First-principles data

Ba5Sn3 [I4/mcm]; HSE06 + SOC; intrinsic thermopower at 300 K: 47 μV K⁻¹; intrinsic thermopower at 600 K: 41 μV K⁻¹; intrinsic thermopower at 900 K: 28 μV K⁻¹
HfGeTe [P4/nmm, #129]; r2SCAN + SOC (remark: The undoped crystal's own electrons and holes change the coefficient by 10 μV/K or more up to 10²¹ per cm³ at 300 K, up to 10²¹ at 600 K and up to 10²¹ at 900 K, and the second set's often at heavier doping and lower temperature too. Those values, of which some even have their sign reversed, hang on the overlap, and on giving electrons and holes the same relaxation time. r2SCAN can close a real gap. HSE06 gives these bands no gap); thermopower S (undoped, a direction, 300 K): -3 μV K⁻¹; thermopower S (undoped, a direction, 600 K): -4 μV K⁻¹; thermopower S (undoped, a direction, 900 K): 0 μV K⁻¹; Seebeck coefficient Sc of the undoped material at 300 K: -13 μV K⁻¹; Seebeck coefficient Sc of the undoped material at 600 K: -24 μV K⁻¹; Seebeck coefficient Sc of the undoped material at 900 K: -27 μV K⁻¹